PBEsol predicts that CaNb2O6 (C2/m) has a cell volume V (18 atoms) of 245.5 Å³.